Computed values

With HSE06, we obtain for NiCu2Cs2F6 (space group C2/m, no. 12) a computed E_g (direct) of 3.30 eV.

Calculations on a sheet of Mo2SSe2Te with LDA (remark: doubtful) yield an electron affinity (EA) of 3.87 eV.

With r2SCAN, we obtain for β-sodium hexahydroaluminate (100) (space group Fm-3m, no. 225) (H termination above 2 Na, from the bulk band edges) a VBM depth below vacuum of 4.71 eV.

With r²SCAN+U, we obtain for MnLaSrSbO6 (space group Pc, no. 7) an elastic constant C44 of 80.3 GPa, an elastic constant C55 of 71.7 GPa, an elastic constant C66 of 56.3 GPa, an elastic constant C15 of 2.3 GPa, an elastic constant C25 of -4.4 GPa and an elastic constant C35 of 4.3 GPa.

Calculations on YCu2Sb2 (space group Cmcm) with r2SCAN yield an electron occupation of the 5p subshell per antimony atom of 3.6 and a centre of gravity of the occupied Sb 5p states with respect to the Fermi energy of -3.37 eV.

Calculations on Ta5VSb2 (space group P-4m2) with r2SCAN yield an electron occupation of the 5d subshell per tantalum atom of 4.2, a centre of gravity of the occupied Ta 5d states with respect to the Fermi energy of -2.17 eV, an electron occupation of the 3d subshell per vanadium atom of 4.0, a centre of gravity of the occupied V 3d states with respect to the Fermi energy of -1.35 eV, an electron occupation of the 5s subshell per antimony atom of 1.4 and a centre of gravity of the occupied Sb 5s states with respect to the Fermi energy of -11.09 eV.

With r2SCAN, we obtain for N substituting for C (site 1 of 2) in GeSi11C2 (space group Cm) (1 in 6) a mean density of states in a window of roughly ±0.4 eV centred on E_F of 0.069 states/eV per atom.

With r2SCAN, we obtain for Zr3InN (space group Pmmm) a reflectance at 450 nm of 50 %, a reflectance at 550 nm of 51 %, a reflectance at 633 nm of 53 % and a reflectance at 650 nm of 53 %.

Calculations on Cu2CeBa2Se5 (space group C2/m, no. 12) with r²SCAN+rVV10 yield an occupied Cu 3d band centre relative to the VBM of -2.05 eV, an electron occupation of the 4p subshell per selenium atom of 4.9 and an occupied Se 4p band centre relative to the VBM of -2.65 eV.

With HSE06, we obtain for SnAlAg2Se4 (space group I-4, no. 82) a maximum absolute local magnetic moment on Sn (atomic-sphere integration) of 0.14 Bohr magnetons and a maximum absolute local magnetic moment on Se (atomic-sphere integration) of 0.11 Bohr magnetons.

With r²SCAN+rVV10, we obtain for Zn8Cd7GdAsTe7Se8 (201) (space group Cm, no. 8) a surface formation energy of 0.55 J m⁻².

With PET-OMat-S (machine-learned potential), we obtain for Al2AgLiTe4 (space group I-42m, no. 121) a volume of 30.8 Å3/atom.

With r2SCAN, we obtain for Ge3Si2C (space group P3m1, no. 156) a volume of 18.2 Å3/atom.

Calculations on ScLuS2Cl2 (space group Pmm2, no. 25) with SCAN+rVV10 yield a volume of 24.0 Å3/atom.

With HSE06, we obtain for sulfur on the zinc site in ZnCd2S3 (space group Imm2, no. 44) a (-/2-) CTL above the VBM of 1.94 eV and a (-/2-) CTL below the CBM of 0.42 eV.

Calculations on MnNbRb2F6 (space group Fm-3m, no. 225) with PBEsol yield a G_VRH of 14.33 GPa, a VRH-averaged elastic modulus E of 40.25 GPa, a single-crystal elastic constant C11 of 120.8 GPa, a single-crystal elastic constant C12 of 44.56 GPa, a single-crystal elastic constant C44 of 6.39 GPa and a largest atomic spin magnetic moment of 4.203 Bohr magnetons.

Calculations on C5RuSe5 (space group C2/c, no. 15) (2 GPa) with HSE06 yield a computed band-gap energy of 1.53 eV.

Calculations on In6Sb2Se3S (space group Amm2, no. 38) with PET-OMAD-S (machine-learned potential) yield a volume of 25.1 Å3/atom.

With r²SCAN+rVV10, we obtain for Ag2SbSe2S (space group Cmc2_1, no. 36) an Ag 4d partial density of states at the Fermi level per eV per Ag atom of 0.38, a Sb 5s partial density of states at the Fermi level per eV per Sb atom of 0.22, a Sb 5p partial density of states at the Fermi level per eV per Sb atom of 0.26, a Se 4p partial density of states at the Fermi level per eV per Se atom of 1.15 and a S 3p partial density of states at the Fermi level per eV per S atom of 0.91.

With r²SCAN+rVV10, we obtain for EuCsSiS4 (space group P2_12_12_1, no. 19) an effective valence band density of states (300 K) of 1.3e+20 cm⁻³, an energy offset ΔE to the next same-spin valence band of 0.00 eV and an absolute VBM↑–VBM↓ separation of 0.20 eV.

Calculations on AlCuSiTe4 (space group I-4, no. 82) with HSE06 yield a computed E_g (direct) of 2.06 eV.

Calculations on Pt2RhSb (space group P4/mmm) with r2SCAN yield an E_form of -0.22 eV atom⁻¹.

With r2SCAN, we obtain for ZrSc3Na3S8 (space group R-3m, no. 166) an electron DOS mass m_de of 0.98 mₑ, a N_c at room temperature of 2.4e+19 cm⁻³, an energy difference between the first and second conduction bands of 0.05 eV, a m_h* of 0.71 mₑ, a hole DOS mass m_dh of 1.9 mₑ and an effective valence band density of states (300 K) of 6.5e+19 cm⁻³.

Calculations on monolayer tellurium dioxide stacked on monolayer hafnium trisulfide with r²SCAN+rVV10 with HSE06 band edges (remark: this method failed a lab check: barrier for holes) yield a valence band offset E_v(HfS3) − E_v(TeO2) of 0.040 eV.

Calculations on lanthanum(III) phosphate (LaPO4) (space group I4_1/a, no. 88) with r2SCAN yield a V_zz at the La nucleus of -5.66 ×10²¹ V/m², an electric field gradient asymmetry η at the lanthanum nucleus of 0.00, an absolute value of eQV_zz/h at the lanthanum nucleus of 28.2 MHz, a position of the highest-frequency peak in the lanthanum NQR spectrum of 6.05 MHz, a V_zz at the P nucleus of 0.76 ×10²¹ V/m² and an electric field gradient asymmetry η at the phosphorus nucleus of 0.00.

Calculations on BiMgSc2O6 (space group R3) with r2SCAN yield an electron occupation of the 2p subshell per oxygen atom of 5.1 and an occupied O 2p band centre relative to the VBM of -2.89 eV.

Calculations on Rb4AgNp3O12 (space group Im-3m) with r²SCAN+U yield a computed band-gap energy of 0.00 eV.

Calculations on the hafnium–vacancy complex (Hf_{Ge}–V_{Ge}) in α-quartz germanium(IV) oxide (space group P3_121, no. 152) with HSE06 (remark: Hf_Ge–v_Ge(-4) may not be converged; v_Ge(-4) may not be converged; v_Ge can rearrange into a lower defect) yield a binding energy for E_F at the CBM (positive if bound) of 1.45 eV.

Calculations on a molybdenum substitutional on hafnium in ordered Hf0.5Zr1.5N (space group Cmmm, no. 65) (1 out of 4) with PET-OMat-S (machine-learned potential) yield a substitutional energy of 1.44 eV.

With r2SCAN, we obtain for Y12Ni6Pt (space group Im-3) an Y local moment of 0.07 Bohr magnetons, a Ni local moment of 0.09 Bohr magnetons and a Pt local moment of 0.04 Bohr magnetons.

Calculations on K2SmMoO8P (space group Ibca, no. 73) with r2SCAN yield a frequency of the highest phonon mode of 1142 cm^-1, a mean vibrational frequency of 382 cm^-1, a Debye temperature from the mean phonon frequency of 732 K, a width of the widest forbidden frequency range between phonon bands of 143 cm^-1, a zero-point vibrational energy of 71.0 meV/atom and a specific heat c_v at 298 K of 0.496 J/g·K.

With r2SCAN, we obtain for 99Ru Mössbauer spectroscopy of RhRuCaSi2 (space group I-4m2, no. 119) a Ru isomer shift δ (vs. Ru metal) of -0.33 mm/s, a Ru quadrupole coupling constant of 0.29 mm/s, a V_zz at the Ru nucleus of 3.71 ×10²¹ V/m² and an electric field gradient asymmetry η at the ruthenium nucleus of 0.00.